Simulation summary

formula & space group & functional & result \\
\hline
BaGe3Rh & Fmm2 & MACE-MPA-0 (machine-learned potential) & cell volume V (20 atoms) 438.2 Å³; volume per atom 21.91 Å³ \\
Pd & - & DFT (r2SCAN) & conventional cell volume 59.88 Å³; number of atoms in the cell 4 \\
Ag2F5OSb & Imm2 & AM05 & unit cell volume 353.1 Å³; number of formula units Z 2; volume per atom 19.62 Å³ \\
As2SeTe2 & C2/m & r2SCAN+D3(BJ) & unit cell volume (Z = 2) 265.0 Å³; volume per atom 26.50 Å³ \\
STi & P4/nmm & DFT (r2SCAN) & conventional cell volume 64.80 Å³; number of formula units Z 2 \\
Zr3Cu4Si6 & I4/mmm & DFT (r2SCAN) & volume of the unit cell 388.7 Å³; number of atoms in the cell 26; volume per atom 14.95 Å³ \\
HfO8W3 & P1 & DFT-PBEsol & unit cell volume 125.2 Å³; number of atoms in the cell 12 \\
La2Pd2Si & Immm & DFT (r2SCAN) & cell volume 223.0 Å³; number of atoms in the cell 10 \\
PbCd5S4Se2 & P3m1 & PET-OMat-S (machine-learned potential) & unit cell volume 344.9 Å³; number of atoms in the cell 12 \\
AlGa3O6 & Cm & AM05 & volume of the unit cell 207.2 Å³; number of atoms in the cell 20 \\
AlIr4Si2SnSr4 & I4mm & MACE-MPA-0 (machine-learned potential) & unit cell volume (Z = 2) 590.9 Å³; volume per atom 24.62 Å³ \\
InNbO4 & Cmmm & DFT-PBEsol & cell volume 147.9 Å³; number of formula units Z 2 \\